Bi2FeO5 (P1, #1) / r2SCAN+U+rVV10 / density 8.79 g/cm³ / energy above competing phases 43 meV/atom
Mo2Pd3 (I4/mmm, #139) / DFT-r2SCAN / nearest neighbours (Mo–Mo) 2.73 Å / nearest neighbours (Pd–Pd) 2.73 Å
a-Te33.33O66.67, interstitial silver atom / DFT-HSE06 (remark: this method failed its lab check; a learned potential made the glass; the carrier often lies away from the defect) / standard deviation over sites of the transition level above valence band (+3/+2) 0.49 eV / standard deviation over sites of the transition level above valence band (+3/+1) 0.20 eV
C6H2N2S2 (P-1) / r2SCAN+rVV10 / distance to the next valence band 0.13 eV